* MnCuYGe2 (space group No. 119): PET-OMat-S (machine-learned potential) lowest Γ-point phonon frequency excluding acoustic modes (imaginary reported as negative) 93.04 cm⁻¹